Computed values

formula & symmetry & case & theory & remark & barrier to splitting gaseous NH3 in r2SCAN [eV] \\
\hline
Cu4Hf3Ge2 (11-21) & P-62m & - & r²SCAN & on the Cu side of (11−21), with the saddle 0.73 eV below the gas & 0.00 \\
Ga8Al7Ge2SiAs14 & Cm & (001) surface & r²SCAN & on the Ga2Al2GeAs3 side of (001), with the saddle 0.60 eV below the gas & 0.00 \\